Computed values

Formula & Symmetry & Functional & Result \\
\hline
Zn3Hg4CdSe8 & R3m & PET-OMat-S (machine-learned potential) & unit cell volume (hexagonal axes) 1340 Å³; number of formula units Z 3 \\
Sn2WS3Se3 & P3m1 & r2SCAN+rVV10 & cell volume V 205.5 Å³; number of atoms in the cell 9 \\
InCu6Au & P-6m2 & PBEsol & unit cell volume 105.7 Å³; number of formula units Z 1 \\
GaScMgO4 & Imma & PET-OMAD-S (machine-learned potential) & volume of the unit cell (28 atoms) 305.1 Å³; volume per atom 10.90 Å³ \\
Ge4SiO4Te2S4 & I-4 & r2SCANh & volume of the conventional unit cell 852.0 Å³; number of atoms in the cell 30 \\
AgOF & C2/m & r2SCAN & volume of the unit cell 172.1 Å³; number of formula units Z 4 \\
Lu15W8TcO48 & P1 & r2SCAN & unit cell volume (Z = 1) 854.6 Å³ \\
CaKBN2 & I-4m2 & r2SCAN & cell volume V 206.6 Å³; number of formula units Z 2; volume per atom 20.66 Å³ \\
Li12Ge2S5 & R-3m & r2SCAN & conventional cell volume (hexagonal axes, 57 atoms) 907.4 Å³ \\
Sb2SSeTe & C2/m & rVV10 & volume of the conventional unit cell 585.6 Å³; number of formula units Z 4; volume per atom 29.28 Å³ \\
MgAg2TeS4 & Imma & r2SCAN & volume of the unit cell (32 atoms) 632.6 Å³ \\
cadmium diarsenide & I4_122 & PET-OMAD-S (machine-learned potential) & unit cell volume (Z = 4) 297.4 Å³; volume per atom 24.78 Å³ \\
B2 NiHf & Pm-3m & MACE-MPA-0 (machine-learned potential) & cell volume V 32.43 Å³; number of atoms in the cell 2 \\
Co2SeCl2 & I-4m2 & r2SCAN & conventional cell volume (Z = 2) 235.0 Å³ \\
LaYGa2O6 & P4/mmm & SevenNet-l3i5 (machine-learned potential) & unit-cell volume (Z = 1) 116.4 Å³; volume per atom 11.64 Å³ \\
TlScSe2 & R-3m & PET-OMat-S (machine-learned potential) & unit cell volume (hexagonal axes, Z = 3) 319.1 Å³ \\
Ga2NP & Amm2 & PBE+D3(BJ) & cell volume 130.6 Å³; number of formula units Z 2; volume per atom 16.33 Å³ \\
(C3H3N3)2(I2) & P-1 & r2SCAN+D4 & volume of the conventional unit cell (Z = 1) 300.8 Å³ \\
AlBe2LiSe4 & I-42m & r2SCAN & unit-cell volume (Z = 2) 316.5 Å³; volume per atom 19.78 Å³ \\
ordered Cd0.25Hg0.375Zn0.375Se & P3m1 & PBEsol & unit cell volume (16 atoms) 418.5 Å³ \\
LaCuZnGa2 & I-4m2 & r2SCAN & conventional cell volume (10 atoms) 189.2 Å³ \\
CuAuZnGeS4 & I-4 & OFR2 & conventional cell volume (16 atoms) 313.1 Å³ \\
L12 Pt3Sc & Pm-3m & PBE & volume of the conventional unit cell 64.18 Å³; number of formula units Z 1; volume per atom 16.04 Å³ \\
Pb2Zn2SeSTe2 & Pm & PET-MAD-S 1.6 (machine-learned potential) & unit cell volume 231.5 Å³; number of formula units Z 1 \\